DFT results

Calculations on CrVO3 (R32) with r2SCAN+U yield a formation enthalpy of -2.43 eV per atom. With r²SCAN, we obtain for Pt3AuZn4 (P4/mmm) a formation enthalpy of -0.52 eV per atom. With r²SCAN, we obtain for tetragonal CaGa2Al2 (I4/mmm, #139) a formation enthalpy of -0.41 eV per atom. Calculations on rhombohedral W2ZnC (R-3m, #166) with r²SCAN yield a formation enthalpy of 0.20 eV per atom. Calculations on Li3InAl2S6 (I-4) with r²SCAN yield a formation enthalpy of -1.38 eV per atom. Calculations on monoclinic Cs2ThCl4Br2 (C2/m, #12) with SCAN+rVV10 yield a formation enthalpy of -2.43 eV per atom. Calculations on orthorhombic CrVF7 (C222_1, #20) with r2SCAN+U+rVV10 yield a formation enthalpy of -3.00 eV per atom. With HSE, we obtain for Li3TaS3Te (R3m) a formation enthalpy of -1.17 eV per atom. Calculations on triclinic Fr2Np3O8(TeO3)2 (P-1, #2) with r²SCAN yield a formation enthalpy of -2.40 eV per atom. Calculations on triclinic Zr6RuO (P-1, #2) with r²SCAN yield a formation enthalpy of -0.90 eV per atom. With r²SCAN, we obtain for monoclinic Sr2BiIrO6 (P2_1/c, #14) a formation enthalpy of -1.90 eV per atom. With r²SCAN, we obtain for La5SbP4 (Immm) a formation enthalpy of -1.73 eV per atom. Calculations on orthorhombic Mg2HgZnSe4 (Pmm2, #25) with mBEEF yield a formation enthalpy of -0.93 eV per atom. With GGA-PBEsol, we obtain for cubic V6WGe (Pm-3, #200) a formation enthalpy of -0.19 eV per atom. Calculations on CaRh2O4 (Pnma) with r²SCAN yield a formation enthalpy of -1.67 eV per atom. With r²SCAN, we obtain for hexagonal SrAgAs (P6_3/mmc, #194) a formation enthalpy of -0.92 eV per atom. Calculations on C11H16Cl2N2OPd (C2) with r2SCAN+rVV10 yield a formation enthalpy of -0.22 eV per atom. Calculations on RuTaO5 (P-1) with r2SCAN+rVV10 yield a formation enthalpy of -2.08 eV per atom. Calculations on rhombohedral Co2NiSi2 (R3m, #160) with PET-OMat-S (machine-learned potential) yield a formation enthalpy of -0.42 eV per atom. Calculations on thortveitite-type nickel diarsenate with r2SCAN+U yield a formation enthalpy of -1.38 eV per atom. Calculations on tetragonal chromium(III) tantalate (P-42_1m, #113) with r2SCAN+U yield a formation enthalpy of -2.88 eV per atom. With r²SCAN, we obtain for Sr4TiTa3O12 (Cmmm) a formation enthalpy of -3.24 eV per atom. With r2SCAN+rVV10, we obtain for rhombohedral Ta2Te3 (R-3m, #166) a formation enthalpy of -0.19 eV per atom. In the lab, AlCu (η2, C2/m) shows a formation enthalpy of -39.9 kJ/mol. Calculations on tetragonal AlCu (I4_1/amd, #141) with GGA-PBEsol yield a formation enthalpy of -0.13 eV per atom.